triclinic Np2O3Cl4 (P-1, #2) / r2SCAN+rVV10 / Np-site μ_spin magnitude (incl. SOC): 1.61 μ_B
monoclinic CsLiPuS3 (P2_1/m, #11) / r2SCAN+rVV10 / Pu-site μ_spin magnitude (incl. SOC): 3.78 μ_B / net spin moment μ_S from a spin-orbit calculation: 3.86 μB per formula unit
triclinic Ca5Cu2Ir2O12 (P1, #1) / r2SCAN / Cu-site μ_spin magnitude (incl. SOC): 0.61 μ_B / Ir-site μ_spin magnitude (incl. SOC): 0.69 μ_B
tetragonal Ba4U3S10 (I4/mmm, #139) / r2SCAN+rVV10 / U-site μ_spin magnitude (incl. SOC): 1.68 μ_B
monoclinic TaVPd4 (C2/m, #12) / r2SCAN / V-site μ_spin magnitude (incl. SOC): 1.60 μ_B
orthorhombic BaAgCmTe3 (Cmcm, #63) / r2SCAN+rVV10 / size of the spin moment μ_S per curium atom with spin-orbit interaction included: 6.67 μ_B
orthorhombic Y2BiIrO8 (Cmmm, #65) / r2SCAN / Ir-site μ_spin magnitude (incl. SOC): 0.76 μ_B
orthorhombic RbZnPuF6 (Imma, #74) / r2SCAN+U / Pu-site μ_spin magnitude (incl. SOC): 4.28 μ_B / net spin moment μ_S from a spin-orbit calculation: 4.86 μB per formula unit
Ba2NiCuSb2 (P-6m2) / r2SCAN+rVV10 / Ni-site μ_spin magnitude (incl. SOC): 0.37 μ_B / net spin moment μ_S from a spin-orbit calculation: 0.48 μB per formula unit
orthorhombic V4Rh3Ir (Pmc2_1, #26) / r2SCAN / V-site μ_spin magnitude (incl. SOC): 0.38 μ_B
Rb3TlU2Te6 (C2/m) / r2SCAN+rVV10 / U-site μ_spin magnitude (incl. SOC): 1.99 μ_B
trigonal Pa2GeSbH2 (P-3m1, #164) / r2SCAN / Pa-site μ_spin magnitude (incl. SOC): 0.25 μ_B
monoclinic BaGa2PaBr8 (P2/m, #10) / r2SCAN+rVV10 / Pa-site μ_spin magnitude (incl. SOC): 0.89 μ_B / net spin moment μ_S from a spin-orbit calculation: 0.93 μB per formula unit
Rh5Pt6In (Cmmm) / r2SCAN / Pt-site μ_spin magnitude (incl. SOC): 0.21 μ_B / net spin moment μ_S from a spin-orbit calculation: 3.62 μB per formula unit
trigonal AcPdTeO6 (P-31c, #163) / r2SCAN / Pd-site μ_spin magnitude (incl. SOC): 0.56 μ_B
rhombohedral K3CrNp3S8 (R-3m, #166) / r2SCAN+rVV10 / Cr-site μ_spin magnitude (incl. SOC): 2.99 μ_B / Np-site μ_spin magnitude (incl. SOC): 3.24 μ_B / net spin moment μ_S from a spin-orbit calculation: 13.60 μB per formula unit
rhombohedral ZnMnSn2O6 (R3, #146) / r2SCAN+U / Mn-site μ_spin magnitude (incl. SOC): 4.20 μ_B
monoclinic Y2WMnSi2C (Cm, #8) / r2SCAN / Mn-site μ_spin magnitude (incl. SOC): 2.15 μ_B
monoclinic CsCr3Te5 (C2/m, #12) / r2SCAN+rVV10 / Te-site μ_spin magnitude (incl. SOC): 0.17 μ_B / net spin moment μ_S from a spin-orbit calculation: 9.10 μB per formula unit
monoclinic CrTe2I (C2/m, #12) / r2SCAN+rVV10 / Cr-site μ_spin magnitude (incl. SOC): 3.18 μ_B
tetragonal Cs3W2NCl10 (I4/mmm, #139) / r2SCAN+U+rVV10 / W-site μ_spin magnitude (incl. SOC): 0.50 μ_B / N-site μ_spin magnitude (incl. SOC): 0.47 μ_B
rhombohedral Cs3Pu3SbS8 (R-3m, #166) / r2SCAN+rVV10 / Pu-site μ_spin magnitude (incl. SOC): 4.32 μ_B / net spin moment μ_S from a spin-orbit calculation: 13.54 μB per formula unit
monoclinic K2CeHfS4 (P2/m, #10) / r2SCAN+rVV10 / Ce-site μ_spin magnitude (incl. SOC): 0.98 μ_B
monoclinic Rb3Cr2US6 (C2/m, #12) / r2SCAN / Cr-site μ_spin magnitude (incl. SOC): 3.14 μ_B / U-site μ_spin magnitude (incl. SOC): 2.03 μ_B / net spin moment μ_S from a spin-orbit calculation: 8.88 μB per formula unit
tetragonal VRh2Pt (P4/mmm, #123) / r2SCAN / V-site μ_spin magnitude (incl. SOC): 0.79 μ_B
orthorhombic Cu2MnGeTe2S2 (Fmm2, #42) / r2SCAN / Mn-site μ_spin magnitude (incl. SOC): 4.16 μ_B
monoclinic Na2CdUCl8 (P2/m, #10) / r2SCAN+U / U-site μ_spin magnitude (incl. SOC): 1.76 μ_B / net spin moment μ_S from a spin-orbit calculation: 1.89 μB per formula unit
Sr3Co2AmO8 (P1) / r2SCAN+U / Am-site μ_spin magnitude (incl. SOC): 4.44 μ_B / net spin moment μ_S from a spin-orbit calculation: 8.82 μB per formula unit
monoclinic KCa2PuBr8 (P2/m, #10) / r2SCAN+rVV10 / Pu-site μ_spin magnitude (incl. SOC): 4.64 μ_B / net spin moment μ_S from a spin-orbit calculation: 4.86 μB per formula unit
monoclinic U2Am3O10 (C2/m, #12) / r2SCAN+U / U-site μ_spin magnitude (incl. SOC): 0.91 μ_B / Am-site μ_spin magnitude (incl. SOC): 5.03 μ_B / net spin moment μ_S from a spin-orbit calculation: 18.35 μB per formula unit
monoclinic Mg2CrTaN4 (P2/m, #10) / r2SCAN / Cr-site μ_spin magnitude (incl. SOC): 2.35 μ_B
IrV2Te6 (C2/m) / r2SCAN / V-site μ_spin magnitude (incl. SOC): 1.92 μ_B